First-principles data

Task: estimate the DFT (PBEsol) result for BaSrBiSb5 (space group P4/mmm, no. 123).
Answer: unit cell volume 235.1 Å³, number of formula units Z 1 and volume per atom 29.39 Å³

Q: What does HSE06 hybrid DFT give for BeCd3HgTe5 (space group P1)?
A: The volume of the unit cell is 321.9 Å³ and the number of atoms in the cell is 10.

Q: What does r2SCAN0 give for BaAl2O(BO3)2 (space group R32)?
A: The cell volume (hexagonal axes, Z = 3) is 528.5 Å³.

Task: estimate the DFT (PBE) result for M'-type yttrium orthotantalate.
Answer: cell volume V 151.2 Å³ and number of formula units Z 2

Task: estimate the DFT (PBEsol) result for AgZn2GaS4 (space group I-42m, no. 121).
Answer: volume of the unit cell (16 atoms) 320.8 Å³

Task: estimate the rev-vdW-DF2 result for Sc3AlB2N6 (space group Amm2, no. 38).
Answer: unit cell volume 275.3 Å³ and number of formula units Z 2

Task: estimate the WC result for lead hafnium oxide (space group R3m, no. 160).
Answer: cell volume (hexagonal axes, Z = 3) 214.1 Å³

Task: estimate the r2SCAN meta-GGA result for MgBe2As2 (space group P-3m1, no. 164).
Answer: unit-cell volume 79.35 Å³ and number of atoms in the cell 5

Task: estimate the r2SCAN meta-GGA result for ordered Rb0.5Na2.5Hg (space group Immm, no. 71).
Answer: unit-cell volume (16 atoms) 570.6 Å³

Task: estimate the DFT (PBEsol) result for Nb4CrCuB4 (space group P4/m).
Answer: unit cell volume 112.3 Å³ and number of atoms in the cell 10

Q: What does N12 give for Au2Ag8InSn (space group Cm, no. 8)?
A: The unit cell volume (Z = 2) is 433.0 Å³.

Task: estimate the MACE-MPA-0 (machine-learned potential) result for molybdenum (space group Ibam, no. 72).
Answer: volume of the conventional unit cell (12 atoms) 194.5 Å³

Q: What does DFT (PBE) give for TiVGe2 (space group Pmm2, no. 25)?
A: The volume of the unit cell is 61.61 Å³ and the number of atoms in the cell is 4.

Task: estimate the DFT-LDA result for GaAlPSb (space group P3m1, no. 156).
Answer: unit cell volume (4 atoms) 95.50 Å³

Q: What does TPSS give for cubic perovskite BaNbO3 (space group Pm-3m, no. 221)?
A: The unit cell volume is 69.23 Å³ and the number of formula units Z is 1.

Q: What does r2SCAN meta-GGA give for Ag2TiV2S6 (space group C2/m, no. 12)?
A: The unit cell volume is 455.0 Å³, the number of atoms in the cell is 22 and the volume per atom is 20.68 Å³.

Q: What does r2SCAN meta-GGA give for HfRu2Si2 (space group I4/mmm, no. 139)?
A: The volume of the conventional unit cell is 153.3 Å³, the number of formula units Z is 2 and the volume per atom is 15.33 Å³.

Task: estimate the r2SCAN meta-GGA result for CrFe2Ni (space group I4/mmm, no. 139).
Answer: unit cell volume 93.92 Å³ and number of formula units Z 2

Q: What does PET-OMAD-S (machine-learned potential) give for Mg3PtAl3Ge2 (space group P-62m, no. 189)?
A: The unit cell volume is 156.9 Å³ and the number of formula units Z is 1.

Task: estimate the r2SCAN meta-GGA result for NdGdO3 (space group Pna21, no. 33).
Answer: unit cell volume 308.8 Å³ and number of atoms in the cell 20

Q: What does DFT-LDA give for ScAlO3 (space group P21/m)?
A: The unit cell volume is 114.5 Å³ and the number of atoms in the cell is 10.

Q: What does r2SCAN+rVV10 give for CrHfNSe2 (space group C2/m)?
A: The cell volume V is 1042 Å³ and the number of formula units Z is 12.

Q: What does r2SCAN+D3(BJ) give for 1T-ZrSe2 (space group P-3m1)?
A: The conventional cell volume is 76.56 Å³ and the number of formula units Z is 1.

Task: estimate the DFT (PBEsol) result for Al2W5 (space group R-3m, no. 166).
Answer: volume of the conventional unit cell (hexagonal axes, Z = 3) 323.1 Å³